Computed values

Sn$_{2}$MnSb$_{3}$Te$_{2}$ in R-3m / DFT (r2SCAN) / net magnetic moment 4.38 μB per formula unit
Ti3Au2Zn4 in C2/m / DFT (r2SCAN) / net magnetic moment 0.00 μB per formula unit